Calculated properties

Sc5InGe2 (I4/mcm, tetragonal) by r2SCAN → nearest neighbours (Sc–Ge) 2.73 Å, nearest neighbours (Sc–In) 3.10 Å
Sr3ZnBi (C2/m) by r2SCAN+rVV10 → elastic constant (C44) 13.4 GPa, elastic constant (C55) 12.9 GPa, elastic constant (C66) 7.3 GPa, elastic constant (C15) -2.5 GPa, elastic constant (C25) -2.4 GPa, elastic constant (C35) -1.6 GPa
Zr4RuRh3 (Amm2) by PET-OMAD-S (machine-learned potential) (remark: doubtful: the cell and its end members may not have kept one structure) → energy of mixing from ZrRh and ZrRu in the Cmcm structure -16.98 meV/atom
Pd5Pt6Ga (Immm) by r2SCAN → colour CIELAB (L*) 88, colour CIELAB (a*) 0.00, colour CIELAB (b*) 5, colour CIELAB (C*) 5
HfTiTaPd (P4mm, tetragonal) by HSE06 → density of states within about 0.2 eV of the Fermi level 0.685 states/eV per atom, mean Fermi velocity 4.910 10⁵ m/s
Sr2Mg2ZnHg3Si4 (P1, triclinic), ordering with Cm symmetry, 39% of pairs unlike by PET-OMAD-S (machine-learned potential) → volume 21.4 Å³ per atom
melt-quenched amorphous Ta2O5, point defect Au(i) by HSE06 (remark: this method missed its lab check; a learned potential made the glass) → standard deviation over sites of the vertical level above valence band (charge +3 to +2) 0.28 eV, standard deviation over sites of the vertical level above valence band (charge +2 to +1) 0.33 eV, standard deviation over sites of the vertical level above valence band (charge +1 to +2) 0.27 eV, standard deviation over sites of the vertical level above valence band (charge 0 to +1) 0.41 eV, standard deviation over sites of the vertical level above valence band (charge 0 to -1) 0.33 eV, standard deviation over sites of the vertical level above valence band (charge -1 to 0) 0.50 eV
ZrSi2 on Si(110), with segregated Er by r2SCAN with HSE06 band edges (remark: this method failed its lab check; 4f levels left out) → electron barrier 0.51 eV, hole barrier 0.61 eV
AuBe5-type LuCu5 by r2SCAN → electrons per atom (filled shells, Lu 5d) 2.6, band centre from the Fermi level (filled shells, Lu 5d) -2.90 eV, electrons per atom (filled shells, Lu 4f) 14, band centre from the Fermi level (filled shells, Lu 4f) -4.72 eV, electrons per atom (filled shells, Cu 3d) 9.7, band centre from the Fermi level (filled shells, Cu 3d) -3.16 eV
SiO2 (I-42d, tetragonal) by HSE06 → theoretical band gap 7.59 eV [experiment: SiO2 (quartz, P3121): band gap = 9.0 eV (approximate)]
Ti2VSi3 (Amm2, orthorhombic), (100) biaxial strain, ε = +0.8% by r2SCAN (remark: without LO-TO splitting) → highest zone-center phonon frequency 413 cm⁻¹
CuIn3P2Se2 (P-4m2), (001) surface by r2SCAN+rVV10 → surface ionization energy 6.13 eV
Mn2VS4 (P-1, triclinic), T/K = 300 by r2SCAN → cubic forces at classical thermal displacements percent of harmonic 19, four phonon percent of heat carrying phonons scattering 9, tunnelling percent of conductivity 2
BaY2Te4 (Pnma) by r2SCAN+rVV10 → rms displacement along one axis at 0 K (Ba) 0.042 Å, rms displacement along one axis at 0 K (Y) 0.043 Å, rms displacement along one axis at 0 K (Te) 0.040 Å
InB4O7 (Pmn21) by r2SCAN → field gradient Vzz (In) -9.55 ×10²¹ V/m², field gradient's asymmetry (In) 0.63, quadrupole coupling size (In) 178 MHz, highest NQR line (In) 28.7 MHz
Co2Ir (C2/m) by r2SCAN → site moments (Ir) 0.81 μB
TiNb3S4Se4 (P3m1, trigonal), under 3 GPa pressure by rVV10 → net magnetic moment 0.08 μB per atom
InAl2P2As (I-4m2, tetragonal) by GFN1-xTB (tight binding) → bulk modulus 69 GPa
MgZrIrPt (I-4m2, tetragonal) by r2SCAN → electrons per atom (filled shells, Zr 4d) 3.1, band centre from the Fermi level (filled shells, Zr 4d) -3.35 eV, electrons per atom (filled shells, Ir 5d) 8.2, band centre from the Fermi level (filled shells, Ir 5d) -2.95 eV, electrons per atom (filled shells, Pt 5d) 9.0, band centre from the Fermi level (filled shells, Pt 5d) -4.11 eV
trigonal germanium dioxide (10-11)/lithium cyanamide (101) stack by r2SCAN+rVV10 → shortest distance across 1.79 Å
MnBi2GeS6 (R3, rhombohedral), point defect Cd(Bi) (site 1 of 2), site fraction 1/6 by PBEsol+DMFT (remark: not the ground state; doubtful: the result may owe much to the strain of another method's geometry) → largest lasting moment of a d shell in the paramagnet 4.467 μB, largest instantaneous moment of a d shell 4.533 μB
Zr3CoZn (C2/m) by r2SCAN → mean Bader charge (Zr) 1.03 e, mean Bader charge (Co) -1.83 e, mean Bader charge (Zn) -1.26 e
Y5InAl4 (P4/mmm) by r2SCAN (remark: metallic, and in good metals electrons carry most of the heat) → bulk over shear modulus 1.93, longitudinal sound speed 4.87 km/s, transverse sound speed 2.70 km/s, mean sound speed 3.01 km/s, Debye temperature 310 K, minimum lattice thermal conductivity 0.69 W/(m K)
Fe2TiO4 (Fd-3m) by HSE06 → theoretical band gap 2.80 eV [experiment: band gap = 2.2 eV]